Computed values

Formula  Space group  System  Method  Maximum PF/τ at 300 K [×10¹⁰ W/(m K² s)]  Maximum PF/τ at 600 K [×10¹⁰ W/(m K² s)]  Maximum PF/τ at 900 K [×10¹⁰ W/(m K² s)]
Ca5GeSe6  No. 12  negative charge carriers (e⁻)  r2SCAN + SOC  11  31  51